{"formula": "Sn2ZnFe3", "sg": "P6/mmm", "xc": "r2SCAN", "volume of the conventional unit cell (Z = 1) [Å³]": 103.9}
{"formula": "GaIn2P3", "sg": "Imm2", "xc": "PET-OMAD-S (machine-learned potential)", "volume of the unit cell (Z = 2) [Å³]": 282.4}